{"formula": "MgHgMn2Te4", "sg": "R3m, no. 160", "xc": "hybrid DFT (HSE06)", "remark": "not the ground state", "unit cell volume (hexagonal axes) [Å³]": 809.9, "number of formula units Z": 3}
{"formula": "NaCdSb", "sg": "F-43m, no. 216", "xc": "DFT (r2SCAN)", "cell volume [Å³]": 334.1, "number of formula units Z": 4, "volume per atom [Å³]": 27.84}
{"formula": "Zn4SeTeS2", "sg": "Cm, no. 8", "xc": "DFT-PBEsol", "volume of the conventional unit cell [Å³]": 353.3, "number of formula units Z": 2}
{"formula": "WSnO4", "sg": "Pnna", "xc": "DFT-PBEsol", "conventional cell volume (Z = 4) [Å³]": 326.4, "volume per atom [Å³]": 13.60}
{"formula": "NaPd3", "sg": "P63/mmc, no. 194", "xc": "DFT (r2SCAN)", "unit cell volume (Z = 4) [Å³]": 251.2, "volume per atom [Å³]": 15.70}
{"formula": "GaAl2BSb4", "sg": "Pm, no. 6", "xc": "DFT-PBE", "unit-cell volume [Å³]": 215.5, "number of atoms in the cell": 8}
{"formula": "Sn4B2O11", "sg": "P2", "xc": "DFT (r2SCAN)", "unit cell volume [Å³]": 586.0, "number of atoms in the cell": 51}
{"formula": "nickel cyanamide", "sg": "R-3m, no. 166", "xc": "PBEsol0", "unit cell volume (hexagonal axes) [Å³]": 116.1, "number of formula units Z": 3}
{"formula": "YCu2Si", "sg": "P63/mmc, no. 194", "xc": "hybrid DFT (HSE06)", "unit cell volume [Å³]": 133.9, "number of formula units Z": 2, "volume per atom [Å³]": 16.74}
{"formula": "LaHfNO2", "sg": "I212121, no. 24", "xc": "DFT-PBEsol", "unit cell volume [Å³]": 273.6, "number of formula units Z": 4}
{"formula": "Sc3RhIr2", "sg": "P4/mmm, no. 123", "xc": "DFT (r2SCAN)", "unit cell volume (6 atoms) [Å³]": 99.30, "volume per atom [Å³]": 16.55}
{"formula": "Sr2H2BrCl", "sg": "P4mm, no. 99", "xc": "PET-OMat-S (machine-learned potential)", "cell volume V (6 atoms) [Å³]": 128.0, "volume per atom [Å³]": 21.33}
{"formula": "Ba3Rh4Pb4", "sg": "I-43m", "xc": "DFT (r2SCAN)", "cell volume (22 atoms) [Å³]": 592.5, "volume per atom [Å³]": 26.93}
{"formula": "Zn3S2Se", "sg": "P-4m2, no. 115", "xc": "PET-OMat-S+D3(BJ) (machine-learned potential)", "cell volume (Z = 2) [Å³]": 245.8}
{"formula": "PbLaAgCl6", "sg": "P3, no. 143", "xc": "r2SCAN+rVV10", "unit cell volume (9 atoms) [Å³]": 215.2}
{"formula": "RbCa2Sb3O10", "sg": "P4/mmm, no. 123", "xc": "hybrid DFT (HSE06)", "unit cell volume (Z = 1) [Å³]": 227.0}
{"formula": "tetragonal triuranium silicide", "xc": "DFT (r2SCAN)", "volume of the conventional unit cell (16 atoms) [Å³]": 302.8, "volume per atom [Å³]": 18.92}
{"formula": "NaGeSiN3", "sg": "Cm, no. 8", "xc": "HSE06+D3", "cell volume V [Å³]": 264.7, "number of formula units Z": 4, "volume per atom [Å³]": 11.03}
{"formula": "SbTe5", "sg": "P2/m, no. 10", "xc": "DFT (LDA)", "unit-cell volume (6 atoms) [Å³]": 187.8}
{"formula": "LuHf2Nb3In2", "sg": "P4/mmm, no. 123", "xc": "r2SCAN+rVV10", "unit cell volume [Å³]": 166.0, "number of formula units Z": 1}
{"formula": "ZnNiMnF6", "sg": "P-31c, no. 163", "xc": "r2SCAN+U", "unit cell volume (18 atoms) [Å³]": 212.8}
{"formula": "C4H6O7Sr", "sg": "P21, no. 4", "xc": "r2SCAN+rVV10", "unit cell volume [Å³]": 353.2, "number of formula units Z": 2}
{"formula": "Nb3S4", "sg": "P63/m, no. 176", "xc": "DFT (r2SCAN)", "cell volume (14 atoms) [Å³]": 272.9}
{"formula": "Sc3IrZn2", "sg": "P4/mmm, no. 123", "xc": "PET-OMat-S (machine-learned potential)", "unit cell volume (6 atoms) [Å³]": 108.5, "volume per atom [Å³]": 18.08}